compound	symmetry	case	method	remark	surface IP [eV]	expt.
CdZnS2(100) surface	P-4m2, #115	5.9 Å film	PBEsol	-	5.84	-
kyanite (Al2SiO5)	-	(010) slab, outermost layer Al2O4, subsurface AlSi2O4, from the bulk band edges	HSE06	-	8.29	-
Y2CS	R-3m	(01-12) surface, ending in Y over CS, from the bulk band edges	r2SCAN	The ionisation energy lies outside the usual range, so it may be wrong	1.76	-
SrLaZnRuO6	Pc	(010) surface	r2SCAN	-	5.21	-
CaCuCrS3(001) surface	P21/m, #11	outermost layer S, subsurface S and Cr, from the bulk band edges	HSE06	-	5.59	-
InAlSb2	P-4m2	(001) surface, ending in half a plane of In over Sb, from the bulk band edges	r2SCAN+rVV10	-	4.57	-
TlScMo2O8	P-3m1	(10-12) surface, ending in O over O, from the bulk band edges	HSE06	-	8.59	-
Be2Si2C3	R3m	(11-20) surface	r2SCAN	-	5.08	-
Sr3Ta2O8(110) surface	C2/c, #15	-	r2SCAN	-	4.70	-
C6H7BrN2O3Pb(100) surface	P21/c, #14	outermost layer Br, subsurface H, from the bulk band edges	r2SCAN+rVV10	-	6.41	-
α-Mg2V2O7	P21/c	(010) surface, ending in O (out of MgO5) over V, O, MgO4 (out of MgO5) and Mg, from the bulk band edges	r2SCAN	-	8.58	-
SnHg3S4(100) surface	I-42m, #121	15.0 Å film	optB88-vdW	-	4.63	-
RbH2PO2(100) surface	Pnma, #62	outermost layer H, subsurface RbPO2, from the bulk band edges	r2SCAN	-	6.14	-
LaY2ScO6(010) surface	Cm, #8	3.7 Å film	PBEsol	-	4.62	-
SrHf7O15(101) surface	P-1, #2	-	r2SCAN	-	6.68	-
Ba2Ru7O18(001) surface	P-1, #2	outermost layer O, subsurface Ba, from the bulk band edges	r2SCAN	-	4.57	-
NaMg2AlS4(100) surface	I-42m, #121	12.0 Å film	r2SCAN	-	6.28	-
Cs2ThI6(10-10) surface	P-3m1, #164	7.2 Å film	SOGGA	-	5.56	-
MgVO3(101) surface	Cmcm, #63	outermost layer MgVO3, subsurface MgVO3, from the bulk band edges	r2SCAN	-	4.52	-
SiO2(20-1) surface	C2/m, #12	-	r2SCAN	-	6.05	SiO2 (amorphous): surface ionisation energy 9.4 eV
Mg3MnO4(100) surface	I4/mmm, #139	4.3 Å film	HSE06	not the ground state	3.85	-
Sr2PbO4-type Cd2SnO4(010) surface	-	9.9 Å film	vdW-DF-cx	-	5.90	-
La3MgAlS7(10-10) surface	P63, #173	outermost layer a half-occupied layer of Mg, subsurface S, from the bulk band edges	r2SCAN	-	5.10	-
BaSrMgAs2(100) surface	Cmc21, #36	9.0 Å film	PBEsol	-	3.50	-
TlSe-type TlS(101) surface	-	10.2 Å film	HSE06@PBE	-	5.40	-
Nd2CoMnO6	P21/c	(10-1) surface, ending in O over O and O, from the bulk band edges	HSE06	4f levels left out	6.09	-
rhombohedral La2CoMnO6(10-11) surface	-	outermost layer a half-occupied layer of Co, subsurface O, from the bulk band edges	r2SCAN+U	-	4.15	-
YSc5N6(10-1) surface	C2/m, #12	outermost layer YSc5N6, subsurface YSc5N6, from the bulk band edges	HSE06	-	3.96	-
monoclinic PrSc3(BO3)4(11-1) surface	-	outermost layer O, subsurface 2 O, from the bulk band edges	HSE06	4f levels left out	7.83	-
NaCuF3(111) surface	P21/c, #14	outermost layer 2 F, subsurface F, from the bulk band edges	r2SCAN	-	6.29	-
Ba2Re2O9(101) surface	P212121, #19	-	PBEsol	-	5.89	-
LaYV2O8(100) surface	I-4m2, #119	outermost layer 2 O, subsurface LaYV2O4, from the bulk band edges	HSE06	-	8.49	-